DFT results

r2SCAN+rVV10 run on Sr3As4 [#43] finished: largest acousto-optic figure of merit for longitudinal sound = 37.59 10⁻¹⁵ s³/kg, largest Brillouin figure n⁷p²/ρv = 2191 10⁻⁹ m² s/kg, change of the mean refractive index with pressure = 23.87 10⁻³ per GPa, largest stress-optic coefficient = 24.12 per TPa